Simulation summary

Gd2AuAl6Si4 in R-3m by DFT-r2SCAN -> states at Fermi level with spin-orbit coupling 0.25 per eV per atom
Sc6AsP2Te3 in C2/m by DFT-r2SCAN -> states at Fermi level with spin-orbit coupling 0.46 per eV per atom
Ir2Zn in P-3m1 by DFT-r2SCAN -> states at Fermi level with spin-orbit coupling 0.67 per eV per atom, cohesive energy with spin-orbit coupling 4.84 eV/atom
LaPtGa2Ge in I4mm by DFT-r2SCAN -> states at Fermi level with spin-orbit coupling 0.27 per eV per atom
TaNbCS2 in P3m1 by r²SCAN+rVV10 -> states at Fermi level with spin-orbit coupling 0.28 per eV per atom, cohesive energy with spin-orbit coupling 6.75 eV/atom
PdAg4Au2 in Cmmm by DFT-r2SCAN -> states at Fermi level with spin-orbit coupling 0.28 per eV per atom
Pd2Au5In4 in P2/m by DFT-r2SCAN -> states at Fermi level with spin-orbit coupling 0.22 per eV per atom
NiIr4CuGa2 in P4/mmm by DFT-r2SCAN -> states at Fermi level with spin-orbit coupling 0.54 per eV per atom